Computed values

## wurtzite aluminum nitride, 1.5 GPa
PBEsol results
lattice constant a: 3.108 Å
lattice constant c: 4.975 Å
density: 3.271 g/cm³
mean distance to the nearest neighbour: 1.888 Å
shortest distance from Al to its first shell of neighbours: 1.888 Å
longest distance from Al to its first shell of neighbours: 1.900 Å
measured: AlN (2H, P63mc) at ambient pressure: density 3.26 g/cm³; AlN (wurtzite, P63mc) at ambient pressure: a = 3.112, c = 4.981 Å